formula	space group	system	method	remark	largest local magnetic moment (spin contribution) [μ_B]
monoclinic Ca2ScOsO6(010)	P21/c, no. 14	d_slab = 11.2 Å	hybrid DFT (HSE06)	not the ground state	1.641
orthorhombic MgVO3	Cmcm, no. 63	-	AK13	-	1.096